First-principles data

formula, space group, system, theory, conduction band minimum below the vacuum level [eV]
La3MnAlS7, P63, "(11-20) surface, ending in La over LaS2, from the bulk band edges", r2SCAN, 1.96
double perovskite Sr2AlTaO6, Fm-3m, "(111) surface, ending in half a plane of Al over SrO3, from the bulk band edges", HSE06, 0.13
C₁₄H₃₀CoN₂O₁₆ (100), P1̄, "O termination above O and CH₄O, from the bulk band edges", r2SCAN+U+rVV10, 3.17
Lu2ZnO4, C2/m, "(100) surface, ending in O over O and Lu, from the bulk band edges", HSE06, 2.97
Pb5SSe3Te, I4mm, "(100) surface, 8.7 Å film", PBEsol, 3.84
stannite Cu₂CoSnSe₄ (110), -, "CoSnSe₂ termination above Se, from the bulk band edges", r2SCAN, 4.81
SrInAsO (101̄0), P6₃mc, "half a layer of In₂O₂ termination above SrAs, from the bulk band edges", HSE06, 2.53
Y₆ZrO₁₂ (101̄1), R3̄, "O termination above O and Y, from the bulk band edges", r2SCAN, 5.47
CaHgI2, R-3m, "(11-20) surface, 6.6 Å film", PBEsol, 2.44
ordered In₀.₅Al₀.₅Se (010), P1̄, 10.1 Å thick film, TM, 3.91
double perovskite Ca₂NiWO₆ (101̄), -, "O termination above O, from the bulk band edges", r2SCAN+U, 3.44
Co₃Sb₄O₆F₆ (101̄1), R3, "F (out of OF) termination above F, from the bulk band edges", r2SCAN+U, 3.73